DFT results

YbVO4 in I41/amd by rVV10 -> cell volume (Z = 4) 320.4 Å³
HgAg6Cl8 in Fm-3m by PET-OMat-S (machine-learned potential) -> cell volume (60 atoms) 1414 Å³
orthorhombic Ti₃Ru in Immm, #71 by LDA -> cell volume (Z = 2) 117.8 Å³, volume per atom 14.73 Å³
tetragonal Hg₂SeS in P4̄m2, #115 by PBEsol -> cell volume 108.9 Å³, number of formula units Z 1, volume per atom 27.23 Å³
orthorhombic Y₃Si₅ON₉ in Pbcm, #57 by r²SCAN -> cell volume 856.8 Å³, number of atoms in the cell 72
cubic Au₃SO₄F in P4̄3m, #215 by r²SCAN -> cell volume (9 atoms) 128.7 Å³
YW2Si2C in P4/mmm by rSCAN -> cell volume 93.10 Å³, number of formula units Z 1
BiScH6 in Fm-3m by PET-OMAD-S (machine-learned potential) -> cell volume (Z = 4) 535.1 Å³
CaYCd2 in Fm-3m by rMS-RPBEl -> cell volume (Z = 4) 436.9 Å³
D022 NbAl3 in I4/mmm by r²SCAN -> cell volume 125.8 Å³, number of formula units Z 2
tetragonal CuAlF₄ in I4̄, #82 by HSE06 (remark: doubtful: it relaxed to a cell whose proportions differ from the given one's by over 8%) -> cell volume (12 atoms) 292.0 Å³
CsRb2Na15As6 in P31m by AM05 -> cell volume (Z = 1) 711.2 Å³
trigonal Ga₂NAs in P3m1, #156 by PBE -> cell volume 138.9 Å³, number of formula units Z 2, volume per atom 17.36 Å³
monoclinic Li₂MgI₄ in C2/m, #12 by PET-OMat-S (machine-learned potential) -> cell volume (14 atoms) 479.9 Å³
GeTi3O8 in Immm by PET-OMAD-S+D3(BJ) (machine-learned potential) -> cell volume (Z = 2) 238.9 Å³, volume per atom 9.955 Å³
trigonal LuZr₂Mo₆ in P3̄m1, #164 by PBE -> cell volume 335.0 Å³, number of atoms in the cell 18